Calculated properties

With PBEsol, we obtain for neutral O in an interstitial position (Oᵢ) in lead cadmium tin telluride Pb₃CdSn₂Te₆ (Pm) (24-atom cell) an electronic density of states near the Fermi level (within about 0.4 eV) of 0.362 states/eV per atom.

With HSE06, we obtain for the rubidium nickel ruthenium bromide RbNiRuBr₆ (P312) a calculated E_gap of 1.9 eV.

With r2SCAN, we obtain for ScTiP (P4/nmm) a number of 3d electrons per scandium atom in filled states of 2.0, a centre of gravity of the occupied Sc 3d states with respect to the Fermi energy of -2.02 eV, a number of 3d electrons per titanium atom in filled states of 3.1, a centre of gravity of the occupied Ti 3d states with respect to the Fermi energy of -1.59 eV, a number of 3p electrons per phosphorus atom in filled states of 4.0 and a centre of gravity of the occupied P 3p states with respect to the Fermi energy of -3.99 eV.

With LDA, we obtain for SnCd₄S₂Te₃ (R3m) (remark: doubtful: the gap is so narrow that the bands may be inverted) an effective mass of electrons of 0.11 m0.

With r2SCAN, we obtain for the terbium gallium oxide Tb₃GaO₆ (Cmc2₁) a C44 of 61.2 GPa, a C55 of 53.2 GPa and a C66 of 52.3 GPa.

With HSE06+SOC, we obtain for holes in the valence band of CaTi(SO₄)₃ (R3c) (remark: The holes are so heavy that they may hop rather than move in bands, which the calculation assumes) a S at carrier concentration 1e+18 cm⁻³ and T = 300 K of 764 μV K⁻¹, a S at carrier concentration 1e+19 cm⁻³ and T = 300 K of 566 μV K⁻¹, a S at carrier concentration 1e+20 cm⁻³ and T = 300 K of 368 μV K⁻¹ and a S at carrier concentration 1e+21 cm⁻³ and T = 300 K of 170 μV K⁻¹.

Calculations on MnCo₂Pb intermetallic (Fm3̄m) (+1.5% uniaxial strain along [001]) with PBEsol yield a volume of 14 A^3/atom.

Calculations on C₂₂H₂₆F₆N₆O₈PtS₂ (P1̄) with r²SCAN+rVV10 yield a hull distance of 309 meV atom⁻¹, a cohesive energy of 4.67 eV/atom, a volumetric mass density of 2.07 g cm⁻³ and an E_form (SOC) of -0.450 eV/atom.

With r²SCAN+rVV10, we obtain for cubic TiIr₃ (100) deposited on orthorhombic vanadium monoboride (010) a work of separation W_sep of 5.78 J/m^2, a shortest interfacial contact distance of 2.32 Å and a contact potential difference (CPD) of 1.11 eV.

Calculations on NaB3H8 (Pmn21) with r²SCAN+rVV10 yield an effective mass of electrons of 1.90 m0.

With r2SCAN, we obtain for the nickel palladium germanide Ni₂Pd₄Ge₃ (Amm2) (+2% biaxial strain in the (001) plane) a lattice parameter a of 3.234 Å, a unit-cell parameter b of 12.09 Å, a lattice parameter c of 6.590 Å, a volumetric mass density of 9.806 g cm⁻³, an average nearest-neighbor distance of 2.452 Å and a shortest Ni–neighbor distance in the first coordination shell of 2.516 Å.

With r²SCAN+rVV10 with HSE06 band edges, we obtain for Pbcm CaNb2O4(100) on I-42d CuGaSe2(101) a valence band lineup (CaNb₂O₄ measured from CuGaSe₂) of 0.534 eV and a conduction band lineup (CaNb₂O₄ measured from CuGaSe₂) of 1.26 eV.